Computed values

## IrMgBa2O6 (Fm-3m), evaluated at temperature T = 300 K
r2SCAN results
median free path ℓ of the phonons that carry heat: 52 nm
median speed of heat-carrying phonons: 3.0 km/s
thermal-conductivity-weighted median phonon lifetime: 16 ps

## Ba2GeSiP4 (Fddd)
r2SCAN results
total magnetic moment per atom: 0.00 μB per atom

## Pb3GeO5 (P2_1), Sb substituting for Ge (SbGe)
r2SCAN with HSE06 band edges results
charge-state transition level (+/−) referenced to the VBM: 2.09 eV
charge-state transition level (+/−) under the CBM: 1.22 eV

## Hf2PuNa2Se6 (C2/m)
r2SCAN+rVV10 results
absolute value of the spin moment μ_S at the Pu site (SOC included): 4.78 μB
absolute value of the spin moment μ_S at the Hf site (SOC included): 0.15 μB

## C5H11MnNO6 (Cc)
r2SCAN+U+rVV10 results
K/μ: 2.89
longitudinal sound velocity v_L: 4.66 km/s
transverse acoustic velocity: 2.27 km/s
average sound velocity: 2.55 km/s
Debye temperature T_D: 362 K
theoretical minimum κ_L: 1.2 W m⁻¹ K⁻¹

## SD-Li2PO2N
r2SCAN results
remark: signs depend on the cell's orientation
ionic contribution to the Pockels coefficient r33: 0.65 pm/V
ionic contribution to the Pockels coefficient r23: -0.12 pm/V
ionic contribution to the Pockels coefficient r42: -0.13 pm/V
ionic contribution to the Pockels coefficient r13: -0.38 pm/V
ionic contribution to the Pockels coefficient r51: -0.27 pm/V

## Al4PdBa (Cmcm)
r2SCAN results
first-neighbor distance r(Pd–Al): 2.44 Å
nearest-neighbour spacing d(Al–Al): 2.67 Å
first-neighbor distance r(Ba–Al): 3.25 Å

## Ga5Co2Hf (I4/mmm)
r2SCAN results
first-neighbor distance r(Co–Ga): 2.37 Å
first-neighbor distance r(Hf–Ga): 2.78 Å